{"compound": "Ag3NbSe2Te2", "space_group": "Cmm2", "method": "DFT (PBEsol)", "remark": "doubtful", "average electron effective mass [m0]": 1.00}
{"compound": "rubidium potassium cadmium telluride (RbKCdTe)", "space_group": "F4̄3m, no. 216", "method": "optB88-vdW", "average electron effective mass [m0]": 0.36}